compound  symmetry  system  functional  result
Ni2Pt  C2/m  (100) surface, ending in half a plane of Ni over NiPt  DFT (r2SCAN)  work function 4.7 eV
KLiS  P63/mmc  Cl substituting for S, 1 in 8  DFT (PBEsol)  computed widest gap near the Fermi level 2.286 eV; computed gap between filled and empty levels 0.000 eV